compound; method; fraction of atoms exchanged into the seed layer [%]
Ag/Ag(100) (ε = +2%, T = 270 K, F = 0.5 ML/s); PBE hop and exchange barriers with kinetic Monte Carlo; 0.0